HSE06 with spin-orbit coupling where it matters, averaged at 300 K, over all directions predicts that InS (indium monosulfide) in Immm has an average hole effective mass (HSE06) of 1.23 m_e.
HSE06 with spin-orbit coupling where it matters, averaged at 300 K, over all directions gives chalcopyrite BeGeAs2 an average hole effective mass (HSE06) of 0.34 m_e.
HSE06 with spin-orbit coupling where it matters, averaged at 300 K, over all directions predicts that the gold chromium oxide Au3Cr7O12 in P63/mcm (carriers: holes) (remark: without spin-orbit coupling) has an average hole effective mass (HSE06) of 0.62 m_e.
HSE06 with spin-orbit coupling where it matters, averaged at 300 K predicts that the thallium calcium oxide Tl8CaO5 in R-3m (carriers: both) has an average hole effective mass (HSE06) of 0.97 m_e.
HSE06 with spin-orbit coupling where it matters, averaged at 300 K, over all directions gives Ca4As2S in I-42d an average hole effective mass (HSE06) of 0.56 m_e.